DFT results

With r2SCAN+rVV10, we obtain for La3Cu2Te7 (space group Ama2, #40) an energy above the ground-state hull of 46 meV atom⁻¹, a cohesive energy (E_coh) of 4.41 eV atom⁻¹, a D(E_F) of 0.07 per eV per atom, a bare electronic specific heat coefficient γ of 2.0 mJ/(mol K²), a mass per unit volume of 6.44 g/cm3 and a ΔE_f with SOC of -1.196 eV atom⁻¹.
With r²SCAN, we obtain for Fe2P (space group P-62m) a heat capacity at 50 K and constant volume of 9.0 J/(mol K), a heat capacity at 100 K and constant volume of 31.5 J/(mol K), a heat capacity at 200 K and constant volume of 56.4 J/(mol K), a heat capacity at 298 K and constant volume of 65.4 J/(mol K), a heat capacity at 600 K and constant volume of 72.3 J/(mol K) and a heat capacity at 1000 K and constant volume of 73.8 J/(mol K). When it is measured, the heat capacity is 74.99 J/(mol K) (298 K).
Calculations on FeCoSn4 (space group I422) with PBEsol+DMFT yield a Sommerfeld coefficient γ of 18.300 mJ/(mol K²).
Calculations on LaScGa (space group Pnma) with r²SCAN yield an energy above the ground-state hull of 0.0 meV atom⁻¹, a cohesive energy (E_coh) of 4.14 eV atom⁻¹, a D(E_F) of 0.14 per eV per atom, a bare electronic specific heat coefficient γ of 0.96 mJ/(mol K²) and a mass per unit volume of 5.37 g/cm3.
Calculations on TlPb2 (space group P-3m1) with r2SCAN, harmonic yield a band-edge frequency ratio f_upper/f_lower of the first phononic bandgap calculated with r2SCAN (1 if no gap exists) of 1, an E_ZPE (r2SCAN) of 8.2 meV atom⁻¹ and an entropy of lattice vibrations at 298 K at the r2SCAN level of 195.3 J/(mol K).
Calculations on Hf3VPt4 (space group I4mm) with PBEsol+DMFT yield a Sommerfeld coefficient γ of 25.512 mJ/(mol K²).
Calculations on La2AgGa4Al3 (space group P-4m2, #115) with r²SCAN yield an energy above the ground-state hull of 30 meV atom⁻¹, a cohesive energy (E_coh) of 3.82 eV atom⁻¹, a D(E_F) of 0.23 per eV per atom, a bare electronic specific heat coefficient γ of 5.5 mJ/(mol K²) and a mass per unit volume of 6.01 g/cm3.
With PET-OMAD-S (machine-learned potential), we obtain for BaSeO3 (space group P21/m) a wavenumber of the lowest-lying optical phonon at the Brillouin zone centre (negative if imaginary) of 64.63 1/cm, a mean linear thermal expansivity at 300 K of 26.48 10⁻⁶/K, a mode-averaged Grüneisen parameter at T = 300 K of 1.761, an isobaric heat capacity at 300 K of 105.75 J/(mol K) and an entropy (298.15 K) of 141.60 J/(mol K). Experiment gives it a standard entropy of 145.59 J/(mol K) (298.15 K, derived from Gibbs energy and enthalpy).